DFT results

Crystal & Symmetry & Functional & Remark & Result \\
\hline
CdI2-type Se2Sn & - & LDA & - & cell volume V (3 atoms) 73.41 Å³ \\
trigonal CoInNi2Sb & P3m1 & PBEsol & - & unit cell volume 75.36 Å³; number of atoms in the cell 5 \\
CdTl4Sb4S & R3m & HSE12s & - & unit cell volume (hexagonal axes) 1044 Å³; number of atoms in the cell 30; volume per atom 34.79 Å³ \\
tetragonal BrCl2CsPb & P4/mmm & MACE-MPA-0 (machine-learned potential) & - & volume of the conventional unit cell (5 atoms) 199.3 Å³ \\
tetragonal HfTiV2Zn12 & I4/mmm & PET-MAD-S 1.6 (machine-learned potential) & - & cell volume 458.9 Å³; number of atoms in the cell 32; volume per atom 14.34 Å³ \\
rhombohedral B2BeO4 & R-3 & r²SCAN & - & cell volume (hexagonal axes) 893.3 Å³; number of formula units Z 18; volume per atom 7.090 Å³ \\
Hf2Hg & P63/mmc & r²SCAN & - & conventional cell volume 131.8 Å³; number of formula units Z 2 \\
tetragonal Ba2CuO6Os & I4/mmm & r²SCAN & - & unit-cell volume (Z = 2) 266.6 Å³ \\
monoclinic Br2O7Si4 & C2 & r²SCAN & - & volume of the unit cell (Z = 2) 535.9 Å³ \\
trigonal Al2CoNi & P3m1 & PBEsol & - & cell volume (12 atoms) 150.8 Å³ \\
BaInFeF6 & P3m1 & HSE06 & - & volume of the unit cell 139.7 Å³; number of atoms in the cell 9 \\
hexagonal Ag2Ba2CTe & P-6m2 & PBEsol & - & unit-cell volume 158.4 Å³; number of formula units Z 1; volume per atom 26.40 Å³ \\
TiSiCSn & R3m & r²SCAN & - & cell volume V (hexagonal axes) 217.1 Å³; number of formula units Z 3 \\
monoclinic Co4Cu3Ru & Cm & PET-OMat-S (machine-learned potential) & - & conventional cell volume (16 atoms) 186.7 Å³ \\
tetragonal Na2PS4Tl & I-42m & PBEsol & - & conventional cell volume (Z = 2) 387.6 Å³; volume per atom 24.22 Å³ \\
monoclinic C2Cr2MoNb & Pm & SevenNet-l3i5 (machine-learned potential) & - & cell volume V (Z = 1) 70.75 Å³ \\
cubic Tm6Zn23 & Fm-3m & r²SCAN & - & cell volume V 1922 Å³; number of atoms in the cell 116 \\
Ba5Pa3Te12 & P-62m & r2SCAN+rVV10 & - & unit-cell volume 786.4 Å³; number of formula units Z 1; volume per atom 39.32 Å³ \\
Fe2SiO4 & Fddd & r²SCAN & - & conventional cell volume 604.2 Å³; number of atoms in the cell 56 \\
orthorhombic Fe5Ni6Pt & Immm & SevenNet-l3i5 (machine-learned potential) & - & unit-cell volume (24 atoms) 277.6 Å³ \\
orthorhombic AgCs2CuNa4O4 & Cmmm & PBEsol & doubtful: it relaxed to a cell whose proportions differ from the given one's by over 8% & cell volume 437.1 Å³; number of formula units Z 2; volume per atom 18.21 Å³ \\
monoclinic AuCs4ORb2 & Cm & r²SCAN & - & cell volume V (16 atoms) 1052 Å³; volume per atom 65.77 Å³ \\
hexagonal InLu2 & P6_3/mmc & r²SCAN & - & unit cell volume (6 atoms) 155.7 Å³ \\
triclinic C3Hf2NbW & P-1 & PET-OMAD-S (machine-learned potential) & - & cell volume V (Z = 2) 178.6 Å³ \\
orthorhombic CoN5Ti2W & Cmc2_1 & r²SCAN & - & unit cell volume 403.6 Å³; number of atoms in the cell 36 \\
Lu2Pd2In & P4/mbm & r²SCAN & - & volume of the conventional unit cell 207.9 Å³; number of atoms in the cell 10 \\
monoclinic AsGaIn3NP2 & Pm & HSE06 & - & cell volume (Z = 1) 175.4 Å³; volume per atom 21.93 Å³ \\
tetragonal CoFe3In4 & P4/mmm & SevenNet-l3i5 (machine-learned potential) & - & unit cell volume (Z = 1) 126.9 Å³ \\
trigonal Ge4Pb3Si & P3m1 & PBE+D3(BJ) & - & cell volume V 237.1 Å³; number of formula units Z 1 \\
Co2HfGa & Fm-3m & r²SCAN & - & conventional cell volume 218.2 Å³; number of formula units Z 4; volume per atom 13.64 Å³ \\
tetragonal AuGaZr2 & I4/mmm & PBEsol & - & volume of the unit cell (8 atoms) 148.5 Å³ \\
tetragonal Bi2LaLi & P4/nmm & PBEsol & - & unit cell volume (Z = 2) 217.9 Å³; volume per atom 27.24 Å³ \\